Simulation summary

[r2SCAN+rVV10] GaY5Te4 (space group I4/m, No. 87): ΔE_hull = 7 meV per atom, atomization energy per atom = 4.94 eV per atom, electronic DOS g(EF) = 0.36 per eV per atom, unrenormalised electronic heat capacity coefficient = 8.4 mJ/(mol K²), density ρ = 5.97 g cm⁻³, formation energy with SOC = -1.456 eV per atom
[DFT-r2SCAN] Ga4Rh5Co (space group P4/mmm, No. 123): ΔE_hull = 35 meV per atom, atomization energy per atom = 4.91 eV per atom, electronic DOS g(EF) = 0.23 per eV per atom, unrenormalised electronic heat capacity coefficient = 5.5 mJ/(mol K²), density ρ = 10.55 g cm⁻³
[DFT-r2SCAN] YPtGe (space group Pnma): ΔE_hull = 0.0 meV per atom, atomization energy per atom = 5.79 eV per atom, electronic DOS g(EF) = 0.39 per eV per atom, unrenormalised electronic heat capacity coefficient = 2.76 mJ/(mol K²), density ρ = 10.19 g cm⁻³, formation energy with SOC = -1.221 eV per atom
[DFT-r2SCAN] CaAu2ZnAl (space group I-4m2): ΔE_hull = 13 meV per atom, atomization energy per atom = 3.41 eV per atom, electronic DOS g(EF) = 0.46 per eV per atom, unrenormalised electronic heat capacity coefficient = 5.40 mJ/(mol K²), density ρ = 8.70 g cm⁻³, formation energy with SOC = -0.635 eV per atom
[r2SCAN+rVV10] TiRh2Te3 (space group P21/m, No. 11): ΔE_hull = 128 meV per atom, atomization energy per atom = 4.53 eV per atom, electronic DOS g(EF) = 0.61 per eV per atom, unrenormalised electronic heat capacity coefficient = 8.58 mJ/(mol K²), density ρ = 7.38 g cm⁻³, formation energy with SOC = -0.510 eV per atom
[DFT-r2SCAN] RhAgLiCl6 (space group P-31c, No. 163): ΔE_hull = 36 meV per atom, atomization energy per atom = 2.96 eV per atom, electronic DOS g(EF) = 0.45 per eV per atom, unrenormalised electronic heat capacity coefficient = 9.63 mJ/(mol K²), density ρ = 3.76 g cm⁻³
[DFT-r2SCAN] Sn2In3Ba2 (space group C2/m, No. 12): ΔE_hull = 65 meV per atom, atomization energy per atom = 3.11 eV per atom, electronic DOS g(EF) = 0.35 per eV per atom, unrenormalised electronic heat capacity coefficient = 5.74 mJ/(mol K²), density ρ = 6.28 g cm⁻³, formation energy with SOC = -0.572 eV per atom
[DFT-r2SCAN] Mn3Ca8N8 (space group C2/m, No. 12): ΔE_hull = 39 meV per atom, atomization energy per atom = 4.39 eV per atom, electronic DOS g(EF) = 0.26 per eV per atom, unrenormalised electronic heat capacity coefficient = 11.4 mJ/(mol K²), density ρ = 3.25 g cm⁻³
[DFT-r2SCAN] Co3CrAs4 (space group Pm, No. 6): ΔE_hull = 55 meV per atom, atomization energy per atom = 3.84 eV per atom, electronic DOS g(EF) = 0.38 per eV per atom, unrenormalised electronic heat capacity coefficient = 7.28 mJ/(mol K²), density ρ = 7.76 g cm⁻³
[DFT-r2SCAN] Y2SiSe (space group I41/amd, No. 141): ΔE_hull = 12 meV per atom, atomization energy per atom = 5.39 eV per atom, electronic DOS g(EF) = 0.13 per eV per atom, unrenormalised electronic heat capacity coefficient = 1.24 mJ/(mol K²), density ρ = 4.79 g cm⁻³
[DFT-r2SCAN] La4Co3C5 (space group C2/m): ΔE_hull = 45 meV per atom, atomization energy per atom = 5.89 eV per atom, electronic DOS g(EF) = 0.49 per eV per atom, unrenormalised electronic heat capacity coefficient = 13.8 mJ/(mol K²), density ρ = 6.46 g cm⁻³
[r2SCAN+rVV10] La8Sb3Te4Se (space group R-3m, No. 166): ΔE_hull = 10 meV per atom, atomization energy per atom = 5.23 eV per atom, electronic DOS g(EF) = 0.46 per eV per atom, unrenormalised electronic heat capacity coefficient = 17.4 mJ/(mol K²), density ρ = 6.41 g cm⁻³, formation energy with SOC = -1.798 eV per atom
[DFT-r2SCAN] Mo6BaSe8 Chevrel phase: ΔE_hull = 8 meV per atom, atomization energy per atom = 4.60 eV per atom, electronic DOS g(EF) = 0.54 per eV per atom, unrenormalised electronic heat capacity coefficient = 19.2 mJ/(mol K²), density ρ = 6.61 g cm⁻³
[DFT-r2SCAN] YIrAs (space group I41md): ΔE_hull = 97 meV per atom, atomization energy per atom = 5.82 eV per atom, electronic DOS g(EF) = 0.42 per eV per atom, unrenormalised electronic heat capacity coefficient = 2.97 mJ/(mol K²), density ρ = 9.82 g cm⁻³, formation energy with SOC = -1.103 eV per atom
[DFT-r2SCAN] GaRh2La2 (space group Cmce, No. 64): ΔE_hull = 20 meV per atom, atomization energy per atom = 5.15 eV per atom, electronic DOS g(EF) = 0.84 per eV per atom, unrenormalised electronic heat capacity coefficient = 9.90 mJ/(mol K²), density ρ = 8.34 g cm⁻³
[DFT-r2SCAN] PtSnSi (space group R-3m): ΔE_hull = 32 meV per atom, atomization energy per atom = 4.96 eV per atom, electronic DOS g(EF) = 0.35 per eV per atom, unrenormalised electronic heat capacity coefficient = 2.46 mJ/(mol K²), density ρ = 9.55 g cm⁻³, formation energy with SOC = -0.420 eV per atom
[DFT-r2SCAN] URhKS3 (space group Cmcm, No. 63): ΔE_hull = 47 meV per atom, atomization energy per atom = 4.83 eV per atom, electronic DOS g(EF) = 0.34 per eV per atom, unrenormalised electronic heat capacity coefficient = 4.74 mJ/(mol K²), density ρ = 5.75 g cm⁻³, formation energy with SOC = -1.406 eV per atom
[DFT-r2SCAN] AlZn4Mg (space group F-43m, No. 216): ΔE_hull = 84 meV per atom, atomization energy per atom = 1.87 eV per atom, electronic DOS g(EF) = 0.33 per eV per atom, unrenormalised electronic heat capacity coefficient = 4.68 mJ/(mol K²), density ρ = 5.52 g cm⁻³
[DFT-r2SCAN] Zn6PdIr2 (space group P-31m, No. 162): ΔE_hull = 82 meV per atom, atomization energy per atom = 3.30 eV per atom, electronic DOS g(EF) = 0.26 per eV per atom, unrenormalised electronic heat capacity coefficient = 5.49 mJ/(mol K²), density ρ = 11.92 g cm⁻³, formation energy with SOC = -0.270 eV per atom
[DFT-r2SCAN] SrMg3Pd (space group Pm-3m): ΔE_hull = 73 meV per atom, atomization energy per atom = 2.50 eV per atom, electronic DOS g(EF) = 0.61 per eV per atom, unrenormalised electronic heat capacity coefficient = 7.20 mJ/(mol K²), density ρ = 3.33 g cm⁻³
[DFT-r2SCAN] Ag4ZnIn (space group C2/m): ΔE_hull = 30 meV per atom, atomization energy per atom = 2.58 eV per atom, electronic DOS g(EF) = 0.22 per eV per atom, unrenormalised electronic heat capacity coefficient = 3.12 mJ/(mol K²), density ρ = 9.64 g cm⁻³
[DFT-r2SCAN] RuRhO4 (space group P21/c, No. 14): ΔE_hull = 0.0 meV per atom, atomization energy per atom = 4.95 eV per atom, electronic DOS g(EF) = 0.34 per eV per atom, unrenormalised electronic heat capacity coefficient = 4.80 mJ/(mol K²), density ρ = 7.13 g cm⁻³
[DFT-r2SCAN] Cu2Nb3N (space group P4132, No. 213): ΔE_hull = 43 meV per atom, atomization energy per atom = 5.82 eV per atom, electronic DOS g(EF) = 0.73 per eV per atom, unrenormalised electronic heat capacity coefficient = 10.26 mJ/(mol K²), density ρ = 8.53 g cm⁻³
[r2SCAN+U] IrFeZn2O6 (space group P21/c, No. 14): ΔE_hull = 89 meV per atom, electronic DOS g(EF) = 0.11 per eV per atom, unrenormalised electronic heat capacity coefficient = 2.6 mJ/(mol K²), density ρ = 7.79 g cm⁻³, formation energy with SOC = -1.366 eV per atom